{"formula": "Na₃SrO₈", "sg": "Fmmm, no. 69", "xc": "HSE", "size of the largest magnetic moment inside any oxygen atomic sphere [μ_B]": 0.30}
{"formula": "Ru₂SrKO₈", "sg": "C2/m, no. 12", "xc": "HSE", "size of the largest magnetic moment inside any ruthenium atomic sphere [μ_B]": 0.63, "size of the largest magnetic moment inside any oxygen atomic sphere [μ_B]": 0.15}
{"formula": "W₂CuSrO₈", "sg": "P1̄, no. 2", "xc": "HSE", "size of the largest magnetic moment inside any copper atomic sphere [μ_B]": 0.75}
{"formula": "RbCo(SO4)2", "sg": "P-1", "xc": "HSE", "size of the largest magnetic moment inside any cobalt atomic sphere [μ_B]": 3.14}
{"formula": "K3UNb2O9", "sg": "P-3m1", "xc": "HSE", "size of the largest magnetic moment inside any uranium atomic sphere [μ_B]": 0.88}
{"formula": "Rb4Fe2O5", "sg": "C2/c", "xc": "HSE", "size of the largest magnetic moment inside any iron atomic sphere [μ_B]": 3.64, "size of the largest magnetic moment inside any oxygen atomic sphere [μ_B]": 0.25}
{"formula": "CeLiNa₂F₈", "sg": "P2/m, no. 10", "xc": "HSE", "size of the largest magnetic moment inside any fluorine atomic sphere [μ_B]": 0.48}
{"formula": "Ni₉Ca₂O₁₃", "sg": "C2/m, no. 12", "xc": "HSE", "size of the largest magnetic moment inside any nickel atomic sphere [μ_B]": 1.68, "size of the largest magnetic moment inside any oxygen atomic sphere [μ_B]": 0.15}
{"formula": "PtHF₆", "sg": "C2/m, no. 12", "xc": "HSE", "size of the largest magnetic moment inside any platinum atomic sphere [μ_B]": 0.40, "size of the largest magnetic moment inside any fluorine atomic sphere [μ_B]": 0.11}